Computed values

CsK3Au2Bi2 (space group Pm, No. 6) / Hartree-Fock / cell volume V: 351.6 Å³ / number of formula units Z: 1
SrPdSi (space group P213) / r2SCAN / cell volume V (Z = 4): 278.0 Å³
ZnTiO3 (space group Cmc21, No. 36) / PBEsol / cell volume V (20 atoms): 209.4 Å³ / volume per atom: 10.47 Å³
Ca3PI3 (space group Pm-3m, No. 221) / PBE / cell volume V (7 atoms): 238.8 Å³ / volume per atom: 34.12 Å³
Cd4SbAsI2 (space group I-4) / HSE06 / cell volume V: 583.3 Å³ / number of atoms in the cell: 16
cubic In2O3 / r2SCAN0 / cell volume V: 1022 Å³ / number of formula units Z: 16
NpRu2RhB2 (space group Cmmm, No. 65) / r2SCAN / cell volume V: 156.8 Å³ / number of atoms in the cell: 12
FeBe4Al (space group F-43m, No. 216) / r2SCAN / cell volume V (Z = 4): 217.7 Å³
MgY2SnO6 (space group R-3, No. 148) / r2SCAN / cell volume V (hexagonal axes): 373.5 Å³ / number of formula units Z: 3
In2UBr4Cl2 (space group C2/m) / r2SCAN+U / cell volume V (18 atoms): 641.0 Å³
Cd2MgZn7Te10 (space group Pm, No. 6) / PBEsol / cell volume V (20 atoms): 593.6 Å³ / volume per atom: 29.68 Å³
Sr2CoGa2O6 (space group C2/m, No. 12) / r2SCAN / cell volume V: 304.7 Å³ / number of atoms in the cell: 22